We ran r²SCAN+rVV10 and r²SCAN on BaSn₃S₄ (space group Pm) and found that its Raman shift of the strongest line is 183 cm⁻¹, its percentage contribution of the strongest mode to the total integrated Raman intensity is 21, its scattering efficiency per unit path length and solid angle of the strongest Raman peak is 8700 ×10⁻⁹ per cm per sr, its Raman efficiency (total) is 42000 ×10⁻⁹ per cm per sr and its mean ε∞ is 9.74.
When Rb2ZrI6 (space group Fm-3m) is calculated with hybrid DFT (HSE06) (remark: doubtful), the me* is 1.15 m₀.